Calculated properties

With B3LYP, we obtain for RbTi2(PO4)3 [R-3c] a unit-cell volume (hexagonal axes) of 1445 Å³ and a number of formula units Z of 6.
Calculations on intermetallic Ru2Ni2Cu [P-3m1, No. 164] with DFT (PBEsol) yield a volume of the unit cell of 60.02 Å³ and a number of atoms in the cell of 5.
Calculations on intermetallic Th3Pt4 [I-43d, No. 220] with r2SCAN meta-GGA yield a volume of the unit cell (Z = 4) of 661.6 Å³.
Calculations on hafnium tantalum boride (HfTaB2) [Amm2, No. 38] with r2SCAN meta-GGA yield a volume of the unit cell of 96.00 Å³, a number of atoms in the cell of 8 and a volume per atom of 12.00 Å³.
With HSE06+D3, we obtain for MgSe [P4/nmm] a unit cell volume of 94.39 Å³ and a number of atoms in the cell of 4.
With DFT (PBE), we obtain for Sb2PAs [R3m, No. 160] a volume of the conventional unit cell (hexagonal axes) of 344.7 Å³ and a number of formula units Z of 3.
Calculations on HfSi5N8 [I-4, No. 82] with GFN1-xTB (tight binding) yield a cell volume V of 309.0 Å³ and a number of atoms in the cell of 28.
With r2SCAN meta-GGA, we obtain for hafnium tantalum zirconium nitride (HfTa2Zr3N6) [P-6m2, No. 187] a unit cell volume of 137.2 Å³ and a number of atoms in the cell of 12.